{"formula": "Ga", "sg": "Cmce", "case": "-0.5% uniaxial strain along [100]", "xc": "PET-OMAD-S (machine-learned potential)", "energy relative to the unstrained cell [meV/atom]": 0.066, "uniaxial stress, positive in tension [GPa]": -0.221}
{"formula": "3C-silicon carbide", "sg": "F-43m", "case": "-1% uniaxial strain parallel to [110]", "xc": "Vashishta (force field)", "energy relative to the unstrained cell [meV/atom]": 1.098, "uniaxial stress, positive in tension [GPa]": -3.407}
{"formula": "chalcopyrite-type NaPN2", "case": "biaxially strained by -2.4% in the (001) plane, cell otherwise fixed", "xc": "PET-OMAD-S (machine-learned potential)", "energy relative to the unstrained cell [meV/atom]": 13.86, "mean in-plane stress, positive in tension [GPa]": -8.917}
{"formula": "GaBPSb", "sg": "P3m1", "case": "under biaxial strain of +4.5% in the (0001) plane", "xc": "MACE-MPA-0+D3(BJ) (machine-learned potential)", "energy relative to the unstrained cell [meV/atom]": 43.05, "mean in-plane stress, positive in tension [GPa]": 6.914}
{"formula": "cubic BAs", "sg": "F-43m", "case": "-1.2% biaxial strain in the (110) plane", "xc": "GFN1-xTB (tight binding)", "energy relative to the unstrained cell [meV/atom]": 4.622, "mean in-plane stress, positive in tension [GPa]": -4.808}
{"formula": "ZnTlGaO4", "sg": "R3m", "case": "-2% uniaxial strain parallel to [11-20]", "xc": "PET-OMAD-S (machine-learned potential)", "energy relative to the unstrained cell [meV/atom]": 1.969, "uniaxial stress, positive in tension [GPa]": -2.582}
{"formula": "Ti", "sg": "P6/mmm", "case": "+1.5% shear strain between [11-20] and [0001]", "xc": "PET-MAD-S 1.6 (machine-learned potential)", "energy relative to the unstrained cell [meV/atom]": 0.682, "shear stress [GPa]": 0.797}
{"formula": "PtS", "sg": "P42/mmc", "case": "-0.75% uniaxial strain along [001]", "xc": "DFT (LDA)", "energy relative to the unstrained cell [meV/atom]": 0.654, "uniaxial stress, positive in tension [GPa]": -1.497}
{"formula": "SiSn", "sg": "P63mc", "case": "under biaxial strain of +2.25% in the (0001) plane", "xc": "DFT-PBEsol", "energy relative to the unstrained cell [meV/atom]": 11.16, "mean in-plane stress, positive in tension [GPa]": 2.707}
{"formula": "B2NAs", "sg": "P-4m2", "case": "under biaxial strain of +2% in the (001) plane", "xc": "DFT (LDA)", "energy relative to the unstrained cell [meV/atom]": 10.30, "mean in-plane stress, positive in tension [GPa]": 8.576}
{"formula": "8H-ZnS", "sg": "P63mc", "case": "+1.5% uniaxial strain along [0001]", "xc": "SevenNet-0 (machine-learned potential)", "energy relative to the unstrained cell [meV/atom]": 1.471, "uniaxial stress, positive in tension [GPa]": 1.560}
{"formula": "magnesium germanium nitride", "sg": "P3m1", "case": "under biaxial strain of +1.6% in the (0001) plane", "xc": "WC", "energy relative to the unstrained cell [meV/atom]": 5.323, "mean in-plane stress, positive in tension [GPa]": 4.691}
{"formula": "magnesium silicide", "sg": "Fm-3m", "case": "uniaxially strained by -2.25% along [110], zero transverse strain", "xc": "CHGNet 0.3.0 (machine-learned potential)", "energy relative to the unstrained cell [meV/atom]": 1.930, "uniaxial stress, positive in tension [GPa]": -1.182}
{"formula": "B2AsSb", "sg": "R3m", "case": "+3% uniaxial strain parallel to [0001]", "xc": "PET-OMat-S+D3(BJ) (machine-learned potential)", "energy relative to the unstrained cell [meV/atom]": 10.75, "uniaxial stress, positive in tension [GPa]": 7.331}
{"formula": "Ga3AlN3P", "sg": "P3m1", "case": "+1.5% biaxial strain in the (0001) plane", "xc": "PET-MAD-S 1.6 (machine-learned potential)", "energy relative to the unstrained cell [meV/atom]": 4.908, "mean in-plane stress, positive in tension [GPa]": 3.905}
{"formula": "gamma-titanium aluminide", "sg": "P4/mmm", "case": "under biaxial strain of -1.5% in the (001) plane", "xc": "DFT-PBEsol", "remark": "doubtful", "energy relative to the unstrained cell [meV/atom]": 3.723}
{"formula": "rock-salt titanium nitride", "case": "under biaxial strain of +0.5% in the (110) plane", "xc": "MEAM (force field)", "energy relative to the unstrained cell [meV/atom]": 0.893, "mean in-plane stress, positive in tension [GPa]": 2.957}
{"formula": "HfSiC2", "sg": "R3m", "case": "uniaxially strained by +2% along [0001], zero transverse strain", "xc": "MACE-MPA-0 (machine-learned potential)", "energy relative to the unstrained cell [meV/atom]": 4.388, "uniaxial stress, positive in tension [GPa]": 5.000}
{"formula": "C15 TaV2", "sg": "Fd-3m", "case": "-1.5% uniaxial strain along [001]", "xc": "PET-MAD-S 1.6 (machine-learned potential)", "energy relative to the unstrained cell [meV/atom]": 2.590, "uniaxial stress, positive in tension [GPa]": -3.620}
{"formula": "Pb2SeTe", "sg": "R-3m", "case": "under biaxial strain of -0.5% in the (0001) plane", "xc": "GFN1-xTB (tight binding)", "energy relative to the unstrained cell [meV/atom]": 0.338, "mean in-plane stress, positive in tension [GPa]": -0.411}
{"formula": "HgZnSSe", "sg": "P3m1", "case": "biaxially strained by +1% in the (11-20) plane, cell otherwise fixed", "xc": "DFT-PBEsol", "energy relative to the unstrained cell [meV/atom]": 1.860, "mean in-plane stress, positive in tension [GPa]": 1.355}
{"formula": "GaAlBAs3", "sg": "P3m1", "case": "under biaxial strain of +2% in the (11-20) plane", "xc": "WC", "energy relative to the unstrained cell [meV/atom]": 8.764, "mean in-plane stress, positive in tension [GPa]": 3.494}
{"formula": "MgZn2O3", "sg": "I-4m2", "case": "under biaxial strain of +2% in the (100) plane", "xc": "DFT (LDA)", "energy relative to the unstrained cell [meV/atom]": 6.821, "mean in-plane stress, positive in tension [GPa]": 4.630}
{"formula": "GeSiC2", "sg": "R3m", "case": "under biaxial strain of +1% in the (0001) plane", "xc": "DFT-PBEsol", "energy relative to the unstrained cell [meV/atom]": 3.324, "mean in-plane stress, positive in tension [GPa]": 4.729}
{"formula": "tetragonal rutile tin dioxide", "case": "-0.5% uniaxial strain parallel to [001]", "xc": "rigid-ion Morse (force field)", "energy relative to the unstrained cell [meV/atom]": 0.326, "uniaxial stress, positive in tension [GPa]": -1.759}
{"formula": "Ti2Pt2GeSi", "sg": "P-4m2", "case": "sheared by +2.25% between the [001] and [110] axes", "xc": "DFT-PBEsol", "energy relative to the unstrained cell [meV/atom]": 2.423, "shear stress [GPa]": 2.050}
{"formula": "wurtzite AlN", "sg": "P63mc", "case": "+3% uniaxial strain along [1-100]", "xc": "MEAM (force field)", "energy relative to the unstrained cell [meV/atom]": 4.940, "uniaxial stress, positive in tension [GPa]": 4.886}
{"formula": "zinc-blende GaAs", "sg": "F-43m", "case": "-3% biaxial strain in the (111) plane", "xc": "MS2", "energy relative to the unstrained cell [meV/atom]": 23.72, "mean in-plane stress, positive in tension [GPa]": -6.090}
{"formula": "zinc-blende boron phosphide", "sg": "F-43m", "case": "+0.5% uniaxial strain parallel to [111]", "xc": "DFT-PBEsol", "energy relative to the unstrained cell [meV/atom]": 0.294, "uniaxial stress, positive in tension [GPa]": 2.037}
{"formula": "SiGe", "sg": "P-3m1", "case": "under biaxial strain of +3% in the (0001) plane", "xc": "Tersoff (force field)", "energy relative to the unstrained cell [meV/atom]": 22.70, "mean in-plane stress, positive in tension [GPa]": 5.444}
{"formula": "KFeCl3", "sg": "Pnma", "case": "under biaxial strain of -0.75% in the (010) plane", "xc": "MACE-MPA-0 (machine-learned potential)", "energy relative to the unstrained cell [meV/atom]": 0.352, "mean in-plane stress, positive in tension [GPa]": -0.302}
{"formula": "Al3P2As", "sg": "P3m1", "case": "+2.25% shear strain between [1-100] and [11-20]", "xc": "DFT (LDA)", "energy relative to the unstrained cell [meV/atom]": 1.627, "shear stress [GPa]": 1.115}